DFT results

When NbTaBaS₆ (P3, No. 143) is calculated with r2SCAN+rVV10, the field gradient Vzz (Ba) is 8.16 ×10²¹ V/m², the field gradient's asymmetry (Ba) is 0.00, the quadrupole coupling size (Ba) is 46.6 MHz, the highest NQR line (Ba) is 23.3 MHz, the field gradient Vzz (Ta) is -15.6 ×10²¹ V/m² and the field gradient's asymmetry (Ta) is 0.00.
When Rh₄InLiO₈ (F4̄3m, No. 216) is calculated with r2SCAN with spin–orbit coupling (remark: The undoped crystal's own electrons and holes change the coefficient by 10 μV/K or more up to 10¹⁸ per cm³ at 600 K and up to 10²⁰ at 900 K, and the second set's often at heavier doping and lower temperature too. Those values, of which some even have their sign reversed, hang on the gap, and on giving electrons and holes the same relaxation time. r2SCAN usually makes a gap too narrow. HSE06 gives these bands a gap of 2.36 eV), the undoped Seebeck coefficient with scattering by density of states (600 K) is -786 μV/K and the undoped Seebeck coefficient with scattering by density of states (900 K) is -520 μV/K.